* A15 Zr3Sn: r2SCAN meta-GGA magnetization 0.13 T, spin polarisation P(E_F) 17 %
* CuZnBr4 (I-4): r2SCAN+rVV10 magnetization 0.068 T
* trigonal LiMnTiF6 (P321, trigonal): r2SCAN+U magnetization 0.45 T
* rhombohedral MnFe2Sb2(PO4)6 (R-3, rhombohedral): r2SCAN+U magnetization 0.13 T